Computed values

r2SCAN+rVV10 predicts that Pt (111) in contact with β-gallia-structured Ga2O3 (100) has an interlayer distance at the interface of 2.43 Å. r2SCAN+rVV10 gives W(110) on VC(110) (rock salt structure) an interlayer distance at the interface of 1.52 Å.